Q: What does DFT (r2SCAN) give for Al4CON2 (I-42m)?
A: The isochoric heat capacity (50 K) is 4.0 J/(mol K), the isochoric heat capacity (100 K) is 26.4 J/(mol K), the isochoric heat capacity (200 K) is 84.0 J/(mol K), the isochoric heat capacity (298 K) is 124.8 J/(mol K), the isochoric heat capacity (600 K) is 174.4 J/(mol K) and the isochoric heat capacity (1000 K) is 189.6 J/(mol K).

Q: What does DFT (r2SCAN) give for LaMgO₆SrTa (Pc)?
A: The isochoric heat capacity (50 K) is 36 J/(mol K), the isochoric heat capacity (100 K) is 89 J/(mol K), the isochoric heat capacity (200 K) is 162 J/(mol K), the isochoric heat capacity (298 K) is 198 J/(mol K), the isochoric heat capacity (600 K) is 234 J/(mol K) and the isochoric heat capacity (1000 K) is 243 J/(mol K).

Q: What does DFT (r2SCAN) give for P₂Ru₂Sr (I4/mmm)?
A: The isochoric heat capacity (50 K) is 27.5 J/(mol K), the isochoric heat capacity (100 K) is 61.0 J/(mol K), the isochoric heat capacity (200 K) is 97.0 J/(mol K), the isochoric heat capacity (298 K) is 110.5 J/(mol K), the isochoric heat capacity (600 K) is 121.0 J/(mol K) and the isochoric heat capacity (1000 K) is 123.5 J/(mol K).

Task: estimate the DFT (r2SCAN) result for Cu₃O₅Sr₂ (Cmmm).
Answer: isochoric heat capacity (50 K) 36 J/(mol K), isochoric heat capacity (100 K) 102 J/(mol K), isochoric heat capacity (200 K) 178 J/(mol K), isochoric heat capacity (298 K) 210 J/(mol K), isochoric heat capacity (600 K) 238 J/(mol K) and isochoric heat capacity (1000 K) 245 J/(mol K)

Q: What does DFT (r2SCAN) give for GaHf₃N₂ (P6₃/mmc)?
A: The isochoric heat capacity (50 K) is 34.2 J/(mol K), the isochoric heat capacity (100 K) is 73.8 J/(mol K), the isochoric heat capacity (200 K) is 109.8 J/(mol K), the isochoric heat capacity (298 K) is 126.6 J/(mol K), the isochoric heat capacity (600 K) is 142.8 J/(mol K) and the isochoric heat capacity (1000 K) is 147.0 J/(mol K).

Q: What does DFT (r2SCAN) give for LaMo₂O₈Rb (P4/nnc)?
A: The isochoric heat capacity (50 K) is 62 J/(mol K), the isochoric heat capacity (100 K) is 128 J/(mol K), the isochoric heat capacity (200 K) is 196 J/(mol K), the isochoric heat capacity (298 K) is 230 J/(mol K), the isochoric heat capacity (600 K) is 275 J/(mol K) and the isochoric heat capacity (1000 K) is 289 J/(mol K).

Q: What does DFT (r2SCAN) give for Ru₂Sc (P6₃/mmc)?
A: The isochoric heat capacity (50 K) is 20.4 J/(mol K), the isochoric heat capacity (100 K) is 48.0 J/(mol K), the isochoric heat capacity (200 K) is 66.0 J/(mol K), the isochoric heat capacity (298 K) is 70.5 J/(mol K), the isochoric heat capacity (600 K) is 73.8 J/(mol K) and the isochoric heat capacity (1000 K) is 74.4 J/(mol K).

Task: estimate the r²SCAN+rVV10 result for Bi₂PbS₄ (Pnma).
Answer: isochoric heat capacity (50 K) 72.1 J/(mol K), isochoric heat capacity (100 K) 122.5 J/(mol K), isochoric heat capacity (200 K) 157.5 J/(mol K), isochoric heat capacity (298 K) 166.6 J/(mol K), isochoric heat capacity (600 K) 172.2 J/(mol K) and isochoric heat capacity (1000 K) 173.6 J/(mol K)

Task: estimate the r²SCAN+rVV10 result for Al₂Sb₂Sr (R-3m).
Answer: isochoric heat capacity (50 K) 44.5 J/(mol K), isochoric heat capacity (100 K) 80.5 J/(mol K), isochoric heat capacity (200 K) 108.0 J/(mol K), isochoric heat capacity (298 K) 116.5 J/(mol K), isochoric heat capacity (600 K) 122.5 J/(mol K) and isochoric heat capacity (1000 K) 124.0 J/(mol K)

Task: estimate the DFT (r2SCAN) result for AsTe₃V₃ (P6₃/m).
Answer: isochoric heat capacity (50 K) 51.8 J/(mol K), isochoric heat capacity (100 K) 110.6 J/(mol K), isochoric heat capacity (200 K) 152.6 J/(mol K), isochoric heat capacity (298 K) 163.8 J/(mol K), isochoric heat capacity (600 K) 172.2 J/(mol K) and isochoric heat capacity (1000 K) 173.6 J/(mol K)

Task: estimate the DFT (r2SCAN) result for Na2Ti3O7-type lithium trititanate (Li2Ti3O7).
Answer: isochoric heat capacity (50 K) 16 J/(mol K), isochoric heat capacity (100 K) 68 J/(mol K), isochoric heat capacity (200 K) 167 J/(mol K), isochoric heat capacity (298 K) 218 J/(mol K), isochoric heat capacity (600 K) 274 J/(mol K) and isochoric heat capacity (1000 K) 289 J/(mol K)

Task: estimate the r²SCAN+rVV10 result for CaIn₄S₈Sn (R3m).
Answer: isochoric heat capacity (50 K) 108 J/(mol K), isochoric heat capacity (100 K) 214 J/(mol K), isochoric heat capacity (200 K) 301 J/(mol K), isochoric heat capacity (298 K) 325 J/(mol K), isochoric heat capacity (600 K) 343 J/(mol K) and isochoric heat capacity (1000 K) 347 J/(mol K)

Q: What does DFT (r2SCAN) give for CCaCsFO₃ (P-62m)?
A: The isochoric heat capacity (50 K) is 36.4 J/(mol K), the isochoric heat capacity (100 K) is 77.7 J/(mol K), the isochoric heat capacity (200 K) is 112.0 J/(mol K), the isochoric heat capacity (298 K) is 128.1 J/(mol K), the isochoric heat capacity (600 K) is 153.3 J/(mol K) and the isochoric heat capacity (1000 K) is 165.2 J/(mol K).

Task: estimate the r²SCAN+rVV10 result for Hg₂Te₃Zn (Cc).
Answer: isochoric heat capacity (50 K) 82.2 J/(mol K), isochoric heat capacity (100 K) 123.0 J/(mol K), isochoric heat capacity (200 K) 142.2 J/(mol K), isochoric heat capacity (298 K) 145.8 J/(mol K), isochoric heat capacity (600 K) 148.8 J/(mol K) and isochoric heat capacity (1000 K) 149.4 J/(mol K)

Task: estimate the r²SCAN+U result for AsMnO₆Zn (P-31c).
Answer: isochoric heat capacity (50 K) 19.8 J/(mol K), isochoric heat capacity (100 K) 58.5 J/(mol K), isochoric heat capacity (200 K) 125.1 J/(mol K), isochoric heat capacity (298 K) 164.7 J/(mol K), isochoric heat capacity (600 K) 206.1 J/(mol K) and isochoric heat capacity (1000 K) 217.8 J/(mol K)

Q: What does r²SCAN+rVV10 give for BiSbTe3 (R3m)?
A: The isochoric heat capacity (50 K) is 78.0 J/(mol K), the isochoric heat capacity (100 K) is 109.0 J/(mol K), the isochoric heat capacity (200 K) is 120.5 J/(mol K), the isochoric heat capacity (298 K) is 123.0 J/(mol K), the isochoric heat capacity (600 K) is 124.0 J/(mol K) and the isochoric heat capacity (1000 K) is 124.5 J/(mol K).

Task: estimate the DFT (r2SCAN) result for CuAuS4 (P2/c).
Answer: isochoric heat capacity (50 K) 37.2 J/(mol K), isochoric heat capacity (100 K) 78.0 J/(mol K), isochoric heat capacity (200 K) 119.4 J/(mol K), isochoric heat capacity (298 K) 134.4 J/(mol K), isochoric heat capacity (600 K) 145.2 J/(mol K) and isochoric heat capacity (1000 K) 148.2 J/(mol K)

Q: What does DFT (r2SCAN) give for O₉P₂Sr₂Te (P-1)?
A: The isochoric heat capacity (50 K) is 52 J/(mol K), the isochoric heat capacity (100 K) is 119 J/(mol K), the isochoric heat capacity (200 K) is 197 J/(mol K), the isochoric heat capacity (298 K) is 244 J/(mol K), the isochoric heat capacity (600 K) is 309 J/(mol K) and the isochoric heat capacity (1000 K) is 333 J/(mol K).

Task: estimate the DFT (r2SCAN) result for Sc₂S₃ (scandium(III) sulfide) (R-3).
Answer: isochoric heat capacity (50 K) 18.0 J/(mol K), isochoric heat capacity (100 K) 58.0 J/(mol K), isochoric heat capacity (200 K) 99.0 J/(mol K), isochoric heat capacity (298 K) 112.0 J/(mol K), isochoric heat capacity (600 K) 121.5 J/(mol K) and isochoric heat capacity (1000 K) 123.5 J/(mol K)

Q: What does DFT (r2SCAN) give for Ba3B6O11(OH)2 (Pc)?
A: The isochoric heat capacity (50 K) is 67 J/(mol K), the isochoric heat capacity (100 K) is 139 J/(mol K), the isochoric heat capacity (200 K) is 247 J/(mol K), the isochoric heat capacity (298 K) is 331 J/(mol K), the isochoric heat capacity (600 K) is 475 J/(mol K) and the isochoric heat capacity (1000 K) is 540 J/(mol K).

Task: estimate the r²SCAN+U result for Ca2CrSbO6 (P21/m).
Answer: isochoric heat capacity (50 K) 18 J/(mol K), isochoric heat capacity (100 K) 71 J/(mol K), isochoric heat capacity (200 K) 151 J/(mol K), isochoric heat capacity (298 K) 191 J/(mol K), isochoric heat capacity (600 K) 232 J/(mol K) and isochoric heat capacity (1000 K) 243 J/(mol K)

Task: estimate the DFT (r2SCAN) result for LiNdP₄O₁₂ (lithium neodymium tetraphosphate) (C2/c).
Answer: isochoric heat capacity (50 K) 43 J/(mol K), isochoric heat capacity (100 K) 110 J/(mol K), isochoric heat capacity (200 K) 214 J/(mol K), isochoric heat capacity (298 K) 281 J/(mol K), isochoric heat capacity (600 K) 380 J/(mol K) and isochoric heat capacity (1000 K) 419 J/(mol K)

Q: What does DFT (r2SCAN) give for Cd₂GeP₄Sn (I-4)?
A: The isochoric heat capacity (50 K) is 56.8 J/(mol K), the isochoric heat capacity (100 K) is 104.8 J/(mol K), the isochoric heat capacity (200 K) is 160.0 J/(mol K), the isochoric heat capacity (298 K) is 179.2 J/(mol K), the isochoric heat capacity (600 K) is 194.4 J/(mol K) and the isochoric heat capacity (1000 K) is 197.6 J/(mol K).

Task: estimate the DFT (r2SCAN) result for CuZrF6 (P-1).
Answer: isochoric heat capacity (50 K) 41.6 J/(mol K), isochoric heat capacity (100 K) 92.8 J/(mol K), isochoric heat capacity (200 K) 146.4 J/(mol K), isochoric heat capacity (298 K) 169.6 J/(mol K), isochoric heat capacity (600 K) 190.4 J/(mol K) and isochoric heat capacity (1000 K) 196.0 J/(mol K)

Task: estimate the DFT (r2SCAN) result for chalcopyrite CuInSe2 (I-42d).
Answer: isochoric heat capacity (50 K) 39.6 J/(mol K), isochoric heat capacity (100 K) 71.6 J/(mol K), isochoric heat capacity (200 K) 90.8 J/(mol K), isochoric heat capacity (298 K) 95.6 J/(mol K), isochoric heat capacity (600 K) 98.8 J/(mol K) and isochoric heat capacity (1000 K) 99.2 J/(mol K)

Q: What does r²SCAN+rVV10 give for Cs2BaThS4 (P2/m)?
A: The isochoric heat capacity (50 K) is 84.0 J/(mol K), the isochoric heat capacity (100 K) is 143.2 J/(mol K), the isochoric heat capacity (200 K) is 180.8 J/(mol K), the isochoric heat capacity (298 K) is 190.4 J/(mol K), the isochoric heat capacity (600 K) is 197.6 J/(mol K) and the isochoric heat capacity (1000 K) is 198.4 J/(mol K).

Q: What does r²SCAN+U give for Sc2AlMoO6 (R3)?
A: The isochoric heat capacity (50 K) is 12 J/(mol K), the isochoric heat capacity (100 K) is 54 J/(mol K), the isochoric heat capacity (200 K) is 137 J/(mol K), the isochoric heat capacity (298 K) is 184 J/(mol K), the isochoric heat capacity (600 K) is 229 J/(mol K) and the isochoric heat capacity (1000 K) is 242 J/(mol K).

Task: estimate the DFT (r2SCAN) result for monazite-type lanthanum vanadate (LaVO4).
Answer: isochoric heat capacity (50 K) 22.8 J/(mol K), isochoric heat capacity (100 K) 55.8 J/(mol K), isochoric heat capacity (200 K) 93.0 J/(mol K), isochoric heat capacity (298 K) 112.8 J/(mol K), isochoric heat capacity (600 K) 136.8 J/(mol K) and isochoric heat capacity (1000 K) 144.6 J/(mol K)

Q: What does DFT (r2SCAN) give for Ga₃Zr₂ (Fdd2)?
A: The isochoric heat capacity (50 K) is 32.5 J/(mol K), the isochoric heat capacity (100 K) is 80.5 J/(mol K), the isochoric heat capacity (200 K) is 110.5 J/(mol K), the isochoric heat capacity (298 K) is 118.0 J/(mol K), the isochoric heat capacity (600 K) is 123.0 J/(mol K) and the isochoric heat capacity (1000 K) is 124.0 J/(mol K).

Task: estimate the DFT (r2SCAN) result for ortho-II YBCO6.5 (Ba4Y2Cu6O13).
Answer: isochoric heat capacity (50 K) 115 J/(mol K), isochoric heat capacity (100 K) 278 J/(mol K), isochoric heat capacity (200 K) 455 J/(mol K), isochoric heat capacity (298 K) 530 J/(mol K), isochoric heat capacity (600 K) 598 J/(mol K) and isochoric heat capacity (1000 K) 612 J/(mol K)

Q: What does DFT (r2SCAN) give for BaGd₂O₇Sc₂ (P4₂/mnm)?
A: The isochoric heat capacity (50 K) is 44 J/(mol K), the isochoric heat capacity (100 K) is 113 J/(mol K), the isochoric heat capacity (200 K) is 203 J/(mol K), the isochoric heat capacity (298 K) is 245 J/(mol K), the isochoric heat capacity (600 K) is 283 J/(mol K) and the isochoric heat capacity (1000 K) is 293 J/(mol K).

Q: What does DFT (r2SCAN) give for Au₄CdK₂S₄ (Ibam)?
A: The isochoric heat capacity (50 K) is 131 J/(mol K), the isochoric heat capacity (100 K) is 189 J/(mol K), the isochoric heat capacity (200 K) is 241 J/(mol K), the isochoric heat capacity (298 K) is 257 J/(mol K), the isochoric heat capacity (600 K) is 270 J/(mol K) and the isochoric heat capacity (1000 K) is 273 J/(mol K).